monoclinic intermetallic ScZr5Ir6 (space group C2/m, #12) was studied in r²SCAN, where its absorptive part of the interband relative permittivity at 3 eV equals 14 and its absorptive part of the interband relative permittivity at 5 eV equals 13.

Within r²SCAN+rVV10, Cmcm CrB(010) on I41/amd Mo2N(001) is found to have a work of interfacial separation of 6.03 J/m², a minimum distance across the interface d_min of 1.91 angstrom and an interfacial contact potential of 0.269 eV.

Within HSE06, tetragonal ordered Si0.5Sn0.5 (space group I-4, #82) ((001) biaxial strain, ε = +1.6%) is found to have a calculated lowest direct bandgap of 1.251 eV, a strain energy of 4.837 meV atom⁻¹ and a mean in-plane normal stress in the tension-positive convention of 1.767 GPa.

Within r²SCAN, monoclinic intermetallic Pd2Au3Ga2 (space group C2/m, #12) is found to have a 44 component of the elastic stiffness tensor in Voigt notation of 57.0 GPa, a 55 component of the elastic stiffness tensor in Voigt notation of 30.9 GPa, a 66 component of the elastic stiffness tensor in Voigt notation of 27.8 GPa, a 15 component of the elastic stiffness tensor in Voigt notation of 2.1 GPa, a 25 component of the elastic stiffness tensor in Voigt notation of -11.2 GPa and a 35 component of the elastic stiffness tensor in Voigt notation of -3.3 GPa.

monoclinic calcium platinum germanide (CaPt2Ge2) (space group C2/m, #12) was studied in r²SCAN, where its absolute value of the nuclear quadrupole coupling constant of germanium equals 42.7 MHz and its highest ν_NQR(Ge) equals 7.10 MHz.

berryite (Cu3Bi7Pb3Ag2S16) was studied in r²SCAN, where its calculated smallest direct gap equals 0.54 eV and its bandgap calculated with spin–orbit coupling (SOC) equals 0.31 eV.

tetragonal neptunium palladium silicide (NpPd2Si2) (space group I4/mmm, #139) was studied in CHGNet 0.3.0 (machine-learned potential) (remark: not the ground state), where its atomic volume equals 17.0 A^3/atom.

Within r²SCAN, tetragonal intermetallic MnFe2CoBe8 (space group P-4m2, #115) is found to have a bulk modulus of 140 GPa.